We ran HSE06 on interstitial Zn (Znᵢ) diffusion in trigonal La₂O₃ [P3̄m1] (hexagonal, net charge 0) and found that its Em in the (0 0 1) plane is 0.71 eV.
We ran r2SCAN on a learned potential's paths on Ge vacancy diffusion in FeB-type ZrGe (path: the easiest) and found that its migration barrier is 0.89 eV.
When vacancy-assisted diffusion of substitutional Fe on Sc sites in cubic Sc₂O₃ [Ia3̄] (bixbyite, triply negative, unpaired electrons: 5) is calculated with HSE06, the migration barrier for 3D percolation is 2.40 eV and the highest TS energy among impurity hops is 1.90 eV.
When Ca migration by the interstitial mechanism in SiC [P63mc] (4H, charge +2) is calculated with r2SCAN, the Em in the (0 0 1) plane is 2.72 eV and the upper limit of the migration energy for three-dimensional diffusion is 3.16 eV.
We ran r2SCAN on Hf migration by the interstitial mechanism in InGaZnO4 [P2/m] (ordered crystalline, charge +4) (remark: In r2SCAN a form with the displaced host atom further from the guest, or the host further rearranged, lies up to 0.9 eV below the lowest compact form) and found that its [0 1 0] migration barrier is 1.52 eV, its two-dimensional migration barrier ΔEm in the (0 0 1) plane (upper limit) is 2.14 eV and its upper limit of the migration energy for three-dimensional diffusion is 2.29 eV.
We ran r2SCAN on interstitial Zr (Zrᵢ) diffusion in cubic CdTe [F4̄3m] (zinc-blende, doubly positive, unpaired electrons: 2) (remark: The search reached its limit of time before it had tried every likely hop, so a lower path is likelier than usual; If the spin changes on the way, to 0 unpaired electrons, the barrier in r2SCAN could be as low as 0.86 eV) and found that its migration barrier for 3D percolation is 1.17 eV.
When vacancy-assisted diffusion of substitutional N on O sites in TiO₂ (anatase, singly positive) is calculated with RPA+ on HSE06's orbitals (remark: The lowest form's or the saddle's largest moves, in the smaller cell and then in HSE06, add up to over 0.8 Å, so HSE06's value is less sure; this method missed its lab check), the [0 1 0] migration barrier is 1.71 eV.
We ran RPA+ on HSE06's orbitals on Zn migration by the interstitial mechanism in AlAs (zinc-blende, charge +2) and found that its migration energy Em for 3D transport is 0.64 eV.
We ran HSE06 on vacancy-assisted diffusion of substitutional Sr on Hf sites in orthorhombic HfO₂ [Pca2₁] (polar orthorhombic, net charge -6) and found that its [0 0 1] migration barrier is 2.84 eV and its highest TS energy among impurity hops is 2.84 eV.
We ran RPA+ on HSE06's orbitals on interstitial Zn (Znᵢ) diffusion in Si₂N₂O (orthorhombic, doubly positive) (remark: this method missed its lab check) and found that its [0 0 1] migration barrier is 0.77 eV.
We ran r2SCAN on interstitial Ar (Arᵢ) diffusion in MoS₂ (bulk 2H, net charge 0) (remark: r2SCAN's barrier changed by -0.35 eV from the smaller supercell to the larger, so it may not be converged in the cell's size; this method missed its lab check) and found that its Em in the (0 0 1) plane is 1.41 eV.
We ran CCSD(T) embedded in RPA+ on Li migration by the interstitial mechanism in GaP (zinc-blende, charge +1) (remark: The region's orbitals weren't clearly set apart from the rest in both structures, so the two regions may not be alike) and found that its migration energy Em for 3D transport is 0.66 eV.
When interstitial Cr (Crᵢ) diffusion in trigonal GeO₂ [P3₁21] (α-quartz, triply positive, unpaired electrons: 3) is calculated with HSE06, the [0 0 1] migration barrier is 0.66 eV.
When interstitial Ge (Geᵢ) diffusion in hexagonal WSe₂ [P6₃/mmc] (bulk 2H, doubly positive) is calculated with r2SCAN (remark: r2SCAN's barrier changed by -0.14 eV from the smaller supercell to the larger, so it may not be converged in the cell's size), the Em in the (0 0 1) plane is 1.12 eV and the upper limit of the migration energy for three-dimensional diffusion is 3.85 eV.
When Al vacancy diffusion in trigonal GaAlN₂ [P3m1] (ion charge: 3, path: the easiest) is calculated with HSE06 on a learned potential's paths, the migration barrier is 2.39 eV.
We ran CCSD(T) embedded in RPA+ on interstitial B (Bᵢ) diffusion in Y₂O₃ (bixbyite, triply positive) (remark: this method missed its lab check) and found that its migration energy Em for 3D transport is 2.28 eV.
When N migration by the interstitial mechanism in InP (zinc-blende, charge 0, unpaired electrons: 1) is calculated with RPA+ on HSE06's orbitals (remark: In r2SCAN, at the highest saddle, a mostly filled level lies 0.20 eV above the host's conduction edge, so with that method's gap the defect may not hold this charge there; The program warned of gap_may_close and lost_moment), the migration energy Em for 3D transport is 1.44 eV.
We ran r2SCAN on a learned potential's paths on Nb migration by the vacancy mechanism in Nb3Ir [Pm-3n] (path: the easiest) and found that its migration barrier is 0.85 eV.
When Cl migration by the interstitial mechanism in HfSiO4 [I41/amd] (zircon-type, charge +1) is calculated with r2SCAN (remark: The lowest form's or the saddle's largest moves, in the smaller cell and then in HSE06, add up to over 0.8 Å, so HSE06's value is less sure), the [0 0 1] migration barrier is 0.27 eV and the upper limit of the migration energy for three-dimensional diffusion is 0.72 eV.
We ran HSE06 on interstitial Hf (Hfᵢ) diffusion in cubic GaSb [F4̄3m] (zinc-blende, singly positive, unpaired electrons: 3) (remark: If the spin changes on the way, to 1 unpaired electrons, the barrier in r2SCAN could be as low as 1.19 eV) and found that its migration barrier for 3D percolation is 1.68 eV.
When O vacancy diffusion in Ruddlesden–Popper Sr₃Ru₂O₇ [Ccce] (path: the easiest) is calculated with r2SCAN on a learned potential's paths, the migration barrier is 1.84 eV.
We ran HSE06 on interstitial Co (Coᵢ) diffusion in BAs (zinc-blende, singly positive, unpaired electrons: 2) (remark: this method missed its lab check) and found that its migration energy Em for 3D transport is 2.00 eV.
When vacancy-assisted diffusion of substitutional S on N sites in hexagonal GaN [P6₃mc] (wurtzite, doubly positive) is calculated with r2SCAN (remark: The guest and the vacancy have formal charges of one sign, so they may repel, and be kept together only by the definition), the Em in the (0 0 1) plane is 4.17 eV, the highest TS energy among impurity hops is 4.06 eV and the upper limit of the migration energy for three-dimensional diffusion is 4.41 eV.
We ran r2SCAN on C migration by the interstitial mechanism in ZnSe (zinc-blende, charge 0, unpaired electrons: 2) (remark: If the spin changes on the way, to 0 unpaired electrons, the barrier in r2SCAN could be as low as 0.99 eV; If the spin changes on the way, to 0 unpaired electrons, the barrier in HSE06 could be as low as 0.88 eV; In r2SCAN, in the smaller cell, this record's own spin lies at only 0.86 eV at the highest saddle of the path with 0 unpaired electrons; this method missed its lab check) and found that its migration energy Em for 3D transport is 1.39 eV.
We ran HSE06 on a learned potential's paths on Y vacancy diffusion in monoclinic YP₅ [P2₁/m] (ion charge: 3, path: the easiest) and found that its migration barrier is 1.74 eV.
When interstitial Cr (Crᵢ) diffusion in cubic MgO [Fm3̄m] (rock-salt, triply positive, unpaired electrons: 3) is calculated with r2SCAN (remark: 1 of the search's elastic bands or relaxations gave no result, which could hide a lower path; In r2SCAN a form with the displaced host atom further from the guest, or the host further rearranged, lies up to 0.8 eV below the lowest compact form), the migration barrier for 3D percolation is 1.50 eV.
We ran r2SCAN on interstitial K (Kᵢ) diffusion in cubic Ge [Fd3̄m] (diamond-cubic, singly positive) and found that its migration barrier for 3D percolation is 1.36 eV.
When Ca migration by the interstitial mechanism in BeO [P63mc] (wurtzite, charge +2) is calculated with r2SCAN (remark: r2SCAN's barrier changed by +0.30 eV from the smaller supercell to the larger, so it may not be converged in the cell's size), the Em in the (0 0 1) plane is 1.93 eV and the upper limit of the migration energy for three-dimensional diffusion is 2.13 eV.
We ran RPA+ on HSE06's orbitals on interstitial La (Laᵢ) diffusion in ZnO (wurtzite, triply positive) (remark: In r2SCAN a form with the displaced host atom further from the guest, or the host further rearranged, lies up to 0.5 eV below the lowest compact form; this method missed its lab check) and found that its migration energy Em for 3D transport is 1.34 eV.
We ran HSE06 on interstitial Ni (Niᵢ) diffusion in Y₃Al₅O₁₂ (garnet, net charge 0) (remark: this method missed its lab check) and found that its migration energy Em for 3D transport is 0.70 eV.
When Sr migration by the vacancy mechanism in SrNi4O8 [R-3m] (charge: 2, path: the easiest) is calculated with r2SCAN+U on a learned potential's paths, the migration barrier is 0.63 eV.
We ran HSE06 on a learned potential's paths on Mg migration by the vacancy mechanism in MgO2 [Pa-3] (charge: 2, path: the easiest) and found that its migration barrier is 1.84 eV.